CdZn4O5 in I-4m2, Al on Zn's site, site 4e at 0 0 0.39 | r2SCAN with HSE06 band edges (remark: further charges may be stable) | trap level E<sub>t</sub> − E<sub>v</sub> (0/+1): 1.86 eV | trap depth E<sub>c</sub> − E<sub>t</sub> (0/+1): 0.02 eV
BiSnSbO6 in P312, O vacancy | HSE06 (remark: further charges may be stable) | trap level E<sub>t</sub> − E<sub>v</sub> (0/+2): 1.63 eV | trap depth E<sub>c</sub> − E<sub>t</sub> (0/+2): 1.82 eV | trap level E<sub>t</sub> − E<sub>v</sub> (-2/0): 3.02 eV | trap depth E<sub>c</sub> − E<sub>t</sub> (-2/0): 0.43 eV
Li<sub>2</sub>PtI<sub>6</sub>O<sub>18</sub> in P3, vacancy on the oxygen sublattice (VO), 3d site at (0.22, 0.12, 0.22) | DD-RSH-CAM | trap level E<sub>t</sub> − E<sub>v</sub> (0/+2): 2.27 eV | trap depth E<sub>c</sub> − E<sub>t</sub> (0/+2): 2.64 eV
Ba2Ti4O9F2 in C2/m, O on F's site | HSE06 | trap level E<sub>t</sub> − E<sub>v</sub> (0/+1): 0.63 eV | trap depth E<sub>c</sub> − E<sub>t</sub> (0/+1): 3.49 eV | trap level E<sub>t</sub> − E<sub>v</sub> (-1/0): 1.27 eV | trap depth E<sub>c</sub> − E<sub>t</sub> (-1/0): 2.84 eV
β-silicon nitride in P6<sub>3</sub>/m, carbon–boron complex (CN–BSi) | HSE06 | trap level E<sub>t</sub> − E<sub>v</sub> (-2/-1): 3.12 eV | trap depth E<sub>c</sub> − E<sub>t</sub> (-2/-1): 2.65 eV
bismuth vanadate (BiVO<sub>4</sub>) in Pbcn, vacancy on the oxygen sublattice (v<sub>O</sub>), Wyckoff position 8d at (0.15, 0.31, 0.04) | r2SCAN with HSE06 band edges (remark: further charges may be stable) | trap level E<sub>t</sub> − E<sub>v</sub> (+1/+2): 2.98 eV | trap depth E<sub>c</sub> − E<sub>t</sub> (+1/+2): 0.75 eV
Mg<sub>3</sub>TeSe<sub>2</sub> in Cc, vacancy on the magnesium sublattice (VMg), position 4a, x/a = 0.03, y/b = 0.41, z/c = 0.02 | HSE06 | trap level E<sub>t</sub> − E<sub>v</sub> (0/+2): 0.78 eV | trap depth E<sub>c</sub> − E<sub>t</sub> (0/+2): 2.46 eV | trap level E<sub>t</sub> − E<sub>v</sub> (-1/0): 1.25 eV | trap depth E<sub>c</sub> − E<sub>t</sub> (-1/0): 1.99 eV | trap level E<sub>t</sub> − E<sub>v</sub> (-2/-1): 1.72 eV | trap depth E<sub>c</sub> − E<sub>t</sub> (-2/-1): 1.53 eV
Ca3Ga2N4 in C2/c, interstitial H | HSE06 | trap level E<sub>t</sub> − E<sub>v</sub> (-1/+1): 2.07 eV | trap depth E<sub>c</sub> − E<sub>t</sub> (-1/+1): 1.11 eV
Sc<sub>2</sub>BaTe<sub>4</sub> in Pnma, substitutional magnesium impurity at the scandium site (MgSc), 4c site (0.06, 0.25, 0.39) | r2SCAN+rVV10 with HSE06 band edges | trap level E<sub>t</sub> − E<sub>v</sub> (-1/0): 0.02 eV | trap depth E<sub>c</sub> − E<sub>t</sub> (-1/0): 1.02 eV
monoclinic ZrO2 in P21/c, Ga on Zr's site next to Si on Zr's site | HSE06 (remark: the host may rearrange around Ga_Zr–Si_Zr(+1); a level of Ga_Zr–Si_Zr may be missing) | trap level E<sub>t</sub> − E<sub>v</sub> (0/+1): 0.63 eV | trap depth E<sub>c</sub> − E<sub>t</sub> (0/+1): 4.58 eV
lithium borohydride monoammoniate (Li(NH<sub>3</sub>)BH<sub>4</sub>) in Pnma, substitutional sulfur impurity at the nitrogen site (SN) | HSE06 | trap level E<sub>t</sub> − E<sub>v</sub> (-1/+1): 3.91 eV | trap depth E<sub>c</sub> − E<sub>t</sub> (-1/+1): 3.47 eV
CdCu<sub>2</sub>SiTe<sub>2</sub>Se<sub>2</sub> in Fmm2, substitutional indium impurity at the cadmium site (InCd) | HSE06 | trap level E<sub>t</sub> − E<sub>v</sub> (0/+1): 1.04 eV | trap depth E<sub>c</sub> − E<sub>t</sub> (0/+1): 0.14 eV | trap level E<sub>t</sub> − E<sub>v</sub> (-1/0): 1.08 eV | trap depth E<sub>c</sub> − E<sub>t</sub> (-1/0): 0.10 eV